First-principles data

At the r²SCAN level, α-NaFeO2-type KCeS$_2$ (remark: the magnetic order is undecided) shows a magnetic moment of 1.0 μB per formula unit.

According to LAK, olivine-type lithium nickel phosphate (remark: in its own antiferromagnetic order) has a magnetic moment of 0.00 μB per formula unit.

According to rev-vdW-DF2, orthorhombic Ho$_2$Hg [Pnma] (remark: 4f moments left out) has a magnetic moment of 0.00 μB per formula unit.

According to r²SCAN, orthorhombic CdZnAs$_2$P$_2$ [C222$_1$] has a magnetic moment of 0.00 μB per formula unit.